Calculations on W₂MoTe₂Se₄ (space group P6̄m2) with r²SCAN+rVV10 yield a formation energy relative to the convex hull of 40 meV atom⁻¹, an E_coh of 4.76 eV/atom, a ρ of 8.34 g/cm^3 and a formation energy with SOC of -0.452 eV/atom. Calculations on LiGa₄I₅ (space group I4) with r²SCAN+rVV10 yield a formation energy relative to the convex hull of 109 meV atom⁻¹, an E_coh of 2.58 eV/atom, a ρ of 4.62 g/cm^3 and a formation energy with SOC of -0.468 eV/atom. With r²SCAN+U, we obtain for Rb2Y2NpO6 (space group C2/m) a formation energy relative to the convex hull of 30 meV atom⁻¹ and a ρ of 5.43 g/cm^3. With r2SCAN meta-GGA, we obtain for KRaGdWO₆ (space group F4̄3m) a formation energy relative to the convex hull of 0.0 meV atom⁻¹, an E_coh of 6.05 eV/atom, a ρ of 7.74 g/cm^3 and a formation energy with SOC of -2.910 eV/atom. Calculations on KPdF3 (space group Pm-3m) with r2SCAN meta-GGA yield a formation energy relative to the convex hull of 7 meV atom⁻¹, an E_coh of 3.64 eV/atom and a ρ of 4.34 g/cm^3. In the lab, KPdF3 (orthorhombic, GdFeO3 type, Pnma) shows a density of 4.4 g/cm³ (calculated from X-ray cell). Calculations on Sn₂VI₆ (space group C2/m) with r²SCAN+U+rVV10 yield a formation energy relative to the convex hull of 20 meV atom⁻¹, a ρ of 5.04 g/cm^3 and a formation energy with SOC of -0.567 eV/atom. Calculations on CsNpSeS (space group P3̄m1) with r²SCAN+rVV10 yield a formation energy relative to the convex hull of 2 meV atom⁻¹, an E_coh of 4.73 eV/atom, a ρ of 6.22 g/cm^3 and a formation energy with SOC of -1.782 eV/atom. Calculations on KBePuSe₃ (space group P2₁/m) with r²SCAN+rVV10 yield a formation energy relative to the convex hull of 79 meV atom⁻¹, an E_coh of 4.23 eV/atom, a ρ of 5.27 g/cm^3 and a formation energy with SOC of -1.446 eV/atom. With r2SCAN meta-GGA, we obtain for CaPaAsO2 (space group I4mm) a formation energy relative to the convex hull of 35 meV atom⁻¹, an E_coh of 6.27 eV/atom, a ρ of 7.13 g/cm^3 and a formation energy with SOC of -2.889 eV/atom. With r²SCAN+rVV10, we obtain for TbHoCl₆ (space group C2) (remark: 4f levels left out) a formation energy relative to the convex hull of 31 meV atom⁻¹ and a ρ of 3.74 g/cm^3. Calculations on Na₂GeAs₂ (space group Ibam) with r²SCAN+rVV10 yield a formation energy relative to the convex hull of 32 meV atom⁻¹, an E_coh of 2.88 eV/atom and a ρ of 3.61 g/cm^3. Calculations on CeZrSe4 (space group C2/m) with r²SCAN+rVV10 yield a formation energy relative to the convex hull of 130 meV atom⁻¹, an E_coh of 5.15 eV/atom and a ρ of 5.29 g/cm^3.